First-principles data

[AM05] CaY3 intermetallic (space group P-6m2, #187): unit cell volume (4 atoms) = 133.3 Å³
[r2SCAN+rVV10] InGaAs2 (space group I-42d): volume of the unit cell (16 atoms) = 402.2 Å³
[r²SCAN] WFeRhPt intermetallic (space group I-4m2, #119): cell volume V = 112.8 Å³, number of atoms in the cell = 8
[r2SCAN+rVV10] BiSbSe4 (space group I4_1/acd, #142): cell volume (Z = 16) = 2869 Å³, volume per atom = 29.89 Å³
[r²SCAN] Ag2HfTeO6 (space group Fm-3m): volume of the conventional unit cell (Z = 4) = 495.0 Å³, volume per atom = 12.37 Å³
[r2SCAN+U] MgCrV(PO4)2F2 (space group P-1): unit cell volume (15 atoms) = 174.0 Å³
[HSE06+D3] CuGa2AsSe2 (space group Cm, #8): conventional cell volume (Z = 2) = 259.0 Å³
[r2SCAN+D4] copper niobium chloride CuNbCl6 (space group P3, #143): volume of the unit cell = 197.0 Å³, number of formula units Z = 1
[r²SCAN] tantalum tungsten carbide Ta3WC3 (space group R3m, #160): conventional cell volume (hexagonal axes) = 252.2 Å³, number of formula units Z = 3
[r²SCAN] Sc3B (space group R-3m): unit cell volume (hexagonal axes) = 458.9 Å³, number of atoms in the cell = 24
[SevenNet-l3i5 (machine-learned potential)] Fe3Pd4Co (space group I4/mmm): conventional cell volume = 220.0 Å³, number of atoms in the cell = 16
[r²SCAN] Li3Ga intermetallic (space group Fm-3m, #225): unit cell volume = 255.2 Å³, number of formula units Z = 4